| Crystal | Symmetry | Case | Method | Remark | Result | measured |
|---|---|---|---|---|---|---|
| ScInN<sub>2</sub> | P3m1 | biaxial ε<sub>∥</sub> = -3%, (0001) plane | PBEsol | - | V/N 14.4 A^3/atom | - |
| WFeB | Pnma | - | r²SCAN | - | current spin polarization P (maximized over direction) 10 %; max. AM spin splitting 0.50 eV; average altermagnetic spin splitting 0.115 eV; E(lowest non-altermagnetic order) − E(lowest altermagnetic order) 7.8 meV per magnetic atom | - |
| K2Pt3Ge | Cmcm | - | r²SCAN | - | density ρ 10.36 g/cm3; cohesive energy per atom 4.04 eV/atom; DOS at E<sub>F</sub> 0.37 per eV per atom | - |
| LiInGeTe<sub>4</sub> | Pc | - | HSE06 | - | calculated minimum direct band gap 1.86 eV | - |
| CaCoGe | P4/nmm | - | r²SCAN | - | net spin moment 0.00 μB/atom | - |
| Ca2HoSbO6 | Pc | - | r²SCAN | - | density ρ 5.94 g/cm3; energy relative to competing phases -17 meV per atom | - |
| RaCaSn | Pnma | - | r²SCAN | - | density ρ 5.32 g/cm3; cohesive energy per atom 3.01 eV/atom | - |
| Li10Tl2S7 | Pmm2 | - | r2SCAN+rVV10 | - | V/N 17.8 A^3/atom | - |
| Y<sub>4</sub>AsP<sub>2</sub> | C2/c | - | r²SCAN | - | density ρ 4.51 g/cm3; energy relative to competing phases 24 meV per atom; cohesive energy per atom 5.30 eV/atom; DOS at E<sub>F</sub> 0.37 per eV per atom | - |
| trisodium nitride (Na<sub>3</sub>N) | P6/mmm | - | the RPA on formation and cohesion (on PBE's orbitals) | - | RPA atomization energy per atom 1.76 eV/atom; random-phase-approximation (RPA) formation energy 0.21 eV/atom | - |
| Y<sub>2</sub>PdCd | Fm-3m | - | PBEsol | - | density ρ 7.22 g/cm3; DOS at E<sub>F</sub> 0.59 per eV per atom | - |
| Na2LiAl3P4 | P-4m2 | - | HSE06 | - | calculated minimum direct band gap 0.83 eV; density ρ 2.22 g/cm3; energy relative to competing phases 183 meV per atom | - |
| GeSi2N4 | P21/m | - | GFN1-xTB (tight binding) | - | directionally averaged hole effective mass (harmonic mean) 2.093 m_0 | - |
| zinc telluride (ZnTe) | F-43m | external pressure of 3 GPa | HSE06@PBE | - | calculated minimum direct band gap 2.501 eV | ZnTe (F-43m) at ambient pressure: band gap = 2.3 eV (bulk) |
| Mg<sub>3</sub>Sn<sub>2</sub>S<sub>2</sub> | R-3m | - | PBEsol | without LO-TO splitting | highest Γ-point phonon frequency 369 cm⁻¹ | - |
| double perovskite Ba2CdWO6 | - | - | PBE0@PBE | - | calculated VBM–CBM gap 5.52 eV | - |
| antimony telluride iodide (SbTeI) | C2/m | - | r2SCAN+rVV10 | - | density ρ 5.83 g/cm3; energy relative to competing phases -27 meV per atom; cohesive energy per atom 2.51 eV/atom | SbTeI (orthorhombic): density = 5.96 g/cm³ (X-ray density) |
| Ge3Si7 | Cm | Mg substituting for Si (site 2 of 7), 1 in 21 | PBE | doubtful: the moment doesn't fit the electron count, so bands are partly filled on this k-mesh | calculated occupied-unoccupied gap 0.000 eV | - |
| LiCaF3 | Pm-3m | - | HSE06 | - | calculated VBM–CBM gap 9.33 eV | - |
| Sr4N2Cl5 | Immm | - | r2SCAN+rVV10 | - | heat of formation -2.23 eV/atom | - |
| BaLa<sub>2</sub>MgO<sub>5</sub> | Immm | - | HSE06 | - | V/N 15.5 A^3/atom | - |
| pentasodium triphosphate (Na<sub>5</sub>P<sub>3</sub>O<sub>10</sub>) | C2/c | - | r²SCAN | - | density ρ 2.59 g/cm3; energy relative to competing phases 7 meV per atom; cohesive energy per atom 4.86 eV/atom | Na5P3O10 (phase not stated): density = 2.52 g/cm³ |
| NaCaP | P4/nmm | - | PBEsol, with polar phonons by Feynman's polaron | - | Fröhlich polaron mass for electrons 0.370 m_0 | - |
| KZrAsS | R3m | - | HSE06 | - | V/N 24.7 A^3/atom | - |